Simulation summary

Q: What does r2SCAN+U give for TmCrO4 (I4_122, no. 98)?
A: The TC (4f magnetic moments excluded) is 49 K, the MFA critical temperature neglecting the 4f magnetic moments is 69 K, the Weiss constant θ without 4f-electron moments is 69 K, the magnon band width is 68 meV, the quadratic spin-wave dispersion coefficient is 103 meV Å² and the micromagnetic exchange constant is 0.54 pJ/m.

Q: What does r2SCAN+U give for Dy2Mo2O7 (I41/a)?
A: The TC (4f magnetic moments excluded) is 116 K, the MFA critical temperature neglecting the 4f magnetic moments is 177 K, the Weiss constant θ without 4f-electron moments is 177 K, the magnon band width is 66 meV, the quadratic spin-wave dispersion coefficient is 100 meV Å² and the micromagnetic exchange constant is 1.2 pJ/m.